We ran r2SCAN+rVV10 on Br₆Na₂Zr in P3̄1m, no. 162 and found that its per-atom electron population of the occupied Zr(4d) states is 2.5, its per-atom electron population of the occupied Br(4p) states is 5.4 and its VBM-referenced center of mass of the occupied Br 4p partial DOS is -1.37 eV.

When Pt3Ni2Au in P4/mmm (at 5 GPa) is calculated with PBEsol+SOC, the density of states N(E) averaged over approximately E_F ± 0.2 eV is 1.320 states/eV per atom, the largest local spin magnetic moment μ_spin is 0.549 μ_B and the maximum absolute local orbital moment is 0.067 μ_B.

We ran r2SCAN+rVV10 on ScCl₃·6H₂O in P2₁/c, no. 14 and found that its modulus of rigidity is 8.2 GPa, its Young modulus is 21.6 GPa, its transverse contraction ratio is 0.31, its crystallographic density D_x is 1.78 g/cm3, its K is 18.8 GPa and its A^U is 0.51.

When Nb₃Te₂ in I4/mmm, no. 139 is calculated with r2SCAN+D3(BJ), the unit-cell edge length a is 3.492 Å, the c lattice constant is 18.26 Å, the crystallographic density D_x is 7.960 g/cm3, the mean distance to the closest neighbouring atom is 2.878 Å, the shortest bond length from Te to its first coordination sphere is 2.874 Å and the maximum first-shell Te–neighbour separation r_max is 2.983 Å.

We ran DFT (r2SCAN) on GaPd₂Si in P4/mmm, no. 123 and found that its ρ_ph(300 K) in the ab plane is 18.91 μΩ-cm, its phonon-limited electrical resistivity ρ_c at 300 K is 22.34 μΩ-cm, its λ_ep is 0.690 and its 300 K electron mean free path is 5.513 nm.

When CaNi2Sb2 in I4/mmm is calculated with DFT (r2SCAN), the mean imaginary part of the interband dielectric function from 800 to 2500 nm is 15.

When ordered Hf₀.₁₂₅Zr₀.₈₇₅ in Immm, no. 71 is calculated with DFT (r2SCAN), the average volume per atom is 23.1 Å³/atom.

We ran r2SCAN+rVV10 on C22H20F12HgN4P2 in P-1 and found that its calculated lowest direct bandgap including spin-orbit interaction is 3.92 eV.

When Ba₂ZnO₃(001) (C2/c) on a SrTiO₃(110) (Pm3̄m) substrate, fit 2 is calculated with r2SCAN+rVV10, the work per unit area to separate the interface into two free surfaces is 1.26 J/m^2, the shortest nearest-neighbor distance across the interface is 1.81 Å and the interface dipole Δ is -1.51 eV.

We ran DFT (r2SCAN) on Hf3Zr3FeAl2 in P-62m and found that its crystallographic density D_x is 8.50 g/cm3.

We ran DFT (r2SCAN) on ScPt3Zn2 in P-3m1 and found that its unscreened Drude plasma energy is 5.52 eV, its minimum principal-axis bare plasma energy ħω_p,min is 4.78 eV, its lowest plasmon energy is 12.57 eV, its Q_LSP (−ε′/ε″) at 633 nm is 0.76, its solar absorptivity of the opaque material is 34 % and its T_vis of a 10 nm film is 39 %.

We ran r2SCAN+D3(BJ) on a sheet of PdNb2S4Se2 in C2/m (2 layers) and found that its energy of cleavage is 0.47 J/m^2.

When digallium pentatelluride (Ga₂Te₅) in I4/m, no. 87 is calculated with r2SCAN+rVV10, the B_0 is 24 GPa.

We ran r2SCAN with spin–orbit coupling on hole carriers in AsF₇Sr in P1̄, no. 2 and found that its largest ratio of power factor to scattering time at 300 K is 11 ×10¹⁰ W/(m K² s), its largest ratio of power factor to scattering time at 600 K is 11 ×10¹⁰ W/(m K² s) and its largest ratio of power factor to scattering time at 900 K is 12 ×10¹⁰ W/(m K² s).

We ran DFT (r2SCAN) on CrO2 in Pnma and found that its calculated band gap is 0.00 eV.

When Cu in an interstitial position in melt-quenched amorphous In–O (40 at.% In and 60 at.% O) (mean over sites, Fermi level at the valence band's top, against fcc Cu) is calculated with DFT (r2SCAN) (remark: the same calculation in HSE06 failed its lab check; a learned potential made the glass), the defect formation enthalpy in charge state +3 is -2.34 eV, the defect formation enthalpy in charge state +2 is -2.06 eV and the defect formation enthalpy in charge state +1 is -0.80 eV.

When electrons in CdZnSe2 in P-4m2 is calculated with HSE06 with spin–orbit coupling, the S (600 K, doping 1e+18 cm⁻³) is -320 μV/K, the S (600 K, doping 1e+19 cm⁻³) is -143 μV/K and the S (600 K, doping 1e+20 cm⁻³) is -43 μV/K.

When Zr5GeBi2 in Pbam is calculated with DFT (r2SCAN), the CIE L* is 76, the CIELAB red-green coordinate a* is -2, the b* value is 7 and the CIELAB chroma C* is 8.

When Ni₅Sn₃ in C2/c, no. 15 is calculated with DFT (r2SCAN), the N(E_F) including spin-orbit coupling is 0.61 per eV per atom.

We ran r2SCAN with spin–orbit coupling on In₂S₂Te₂Zn in P1, no. 1 and found that its number density of carriers of each sign without doping at 900 K is 7.9e+15 cm^-3.

We ran r2SCAN+rVV10 on Cmce P(010) on Fm-3m RbI(110) and found that its work per unit area to separate the interface into two free surfaces is 0.244 J/m^2, its shortest nearest-neighbor distance across the interface is 3.57 Å and its interface dipole Δ is 0.287 eV.

We ran r2SCAN+rVV10 on Nb₂TaTe₆ in C2/m, no. 12 and found that its density of electronic states at ε_F is 0.50 per eV per atom.

We ran N12-SX on NaAgMnTe2 in Cm and found that its total magnetic moment per atom is 0.00 μB per atom.

We ran r2SCAN, harmonic on Ag₅Al₂ in C2/c, no. 15 and found that its highest r2SCAN phonon frequency is 252 cm⁻¹, its DFT (r2SCAN) frequency of the lowest-lying period-doubling lattice mode (imaginary taken as negative) is 38 cm⁻¹ and its upper bound of the lowest-frequency phonon gap divided by its lower bound (r²SCAN calculation, 1 without a gap) is 1.079.

When CuRu₂Ti₃ in P4/mmm, no. 123 is calculated with vdW-DF3-opt2 (remark: doubtful: it includes the strain energy of another functional's geometry), the heat of formation is -0.53 eV atom⁻¹.

When TaC(100) (Fm3̄m) on a ZnS(110) (F4̄3m) substrate is calculated with r2SCAN+rVV10, the shortest nearest-neighbor distance across the interface is 2.26 Å and the interface dipole Δ is -1.08 eV.

When Br₄FeTl in Pnna, no. 52 is calculated with DFT-PBEsol (remark: not the ground state), the largest local spin magnetic moment μ_spin is 3.637 μ_B.

When Ag₄Zr₃ in I4/mmm, no. 139 is calculated with DFT (r2SCAN), the d ln μ/d ln V of the magnetic moment μ is 0.72 and the K is 117 GPa.

We ran PBEsol+DMFT at 600 K with no U on the anions, paramagnetic on cubic perovskite BaNbO₃ (double counting: following, bands: pbesol, kelvin: 600) and found that its gap in the paramagnetic DMFT spectral function is 0.0 eV, its DMFT mass enhancement is 1.15, its coefficient of the T-linear electronic heat capacity per formula unit in DMFT is 3.3 mJ/(mol K²), its DMFT long-time local moment along one axis in the paramagnetic state, maximum over sites is 0.13 μ_B and its largest instantaneous local magnetic moment along one axis from DMFT is 1.554 μ_B.

When W2As3 in P21/m is calculated with DFT (r2SCAN), the N(E_F) including spin-orbit coupling is 0.36 per eV per atom.

We ran r2SCAN+rVV10 on In₄PbS₇ in Pmn2₁, no. 31 and found that its convex hull distance ΔE_hull is 76 meV/atom, its cohesive energy is 3.63 eV atom⁻¹, its crystallographic density D_x is 4.55 g/cm3 and its formation energy per atom including spin-orbit coupling is -0.676 eV atom⁻¹.

We ran DFT (r2SCAN) on LaHfAs2 in R-3m and found that its elastic stiffness constant C11 is 167 GPa, its elastic stiffness constant C12 is 48.7 GPa, its elastic stiffness constant C13 is 72.8 GPa, its elastic stiffness constant C33 is 159 GPa, its elastic stiffness constant C44 is 81.3 GPa and its elastic stiffness constant C14 is 29.7 GPa.